| compound | space group | theory | remark | result |
|---|---|---|---|---|
| KZn4TlSb4 | I222 | r²SCAN | - | total spin moment 0.00 μB per formula unit |
| Mn2SeS | I-42d, tetragonal | HSE06 | - | total magnetic moment 0.00 μB per formula unit |
| CuCrHfS4 | Cm, monoclinic | r²SCAN | - | magnetic moment 0.00 μB/formula unit |
| NiFe2AlTe2 | P6_3/mmc, hexagonal | r²SCAN | - | net moment per formula unit 0.00 μB |
| NbMnCoPt | Pmmm | PBEsol+SOC | - | total spin moment per formula unit 1.62 μB |
| Zr6Os7Ga16 | Fm-3m, cubic | r²SCAN | - | net moment per formula unit 0.00 μB |
| Ni2Ti3O8 | C2/m, monoclinic | PBEsol | another spin order may be lower | net magnetic moment 3.99 μB per formula unit |
| VSb3Te8 | R-3m, rhombohedral | vdW-DF2 | another spin order may be lower | net magnetic moment per f.u. 1.16 Bohr magnetons |
| Ti2TaNbCo8 | P3m1, trigonal | PBE | another spin order may be lower | total spin moment 3.90 μB/formula unit |
| Ba5Au4 | Cmce | r²SCAN | - | total spin moment 0.00 μB per formula unit |
| MnAu2Sn6 | Immm | PBEsol | - | net magnetic moment 2.63 μB per formula unit |
| CoMn2WO6 | R3, rhombohedral | r2SCAN+U | - | net magnetic moment 0.00 μB per formula unit |
| VFe3 | I4/mmm, tetragonal | r2SCAN+SOC | doubtful; another spin order may be lower | magnetic moment 5.89 μB/formula unit |
| FeSc3O6 | Ia-3 | r2SCAN+U | - | net moment per formula unit 0.00 μB |
| Co2Ni3Cu2 | R3m, rhombohedral | PW91 | another spin order may be lower | net magnetic moment 5.05 μB/formula unit |
| CoNbO4 | I4_1md, tetragonal | r2SCAN+U | - | net magnetic moment 0.00 μB per formula unit |
| SrCuF4 | I4/mcm, tetragonal | PBEsol+SOC | other calculations of this phase find no net moment | total spin moment 1.00 μB per formula unit |
| Zn2NiMn3O8 | C2/m | r2SCAN+U | - | magnetic moment 9.00 μB per formula unit |
| Fe6NiPtB8 | C2 | LDA | another spin order may be lower | net moment per formula unit 6.64 μB |
| MgRhSi | Pnma, orthorhombic | r²SCAN | - | net magnetic moment per f.u. 0.00 Bohr magnetons |
| SrCuTeF | P4/nmm, tetragonal | r²SCAN | - | net moment per formula unit 0.00 μB |
| Rb3O | C2/m, monoclinic | optB86b-vdW | - | net moment 0.00 μB/formula unit |
| Hg3(SO4)S2 | Cm, monoclinic | rev-vdW-DF2 | - | net moment 0.00 μB/formula unit |
| Li2NiF4 | Imma | PBE+U | other calculations of this phase find no net moment | total magnetic moment 2.00 μB per formula unit |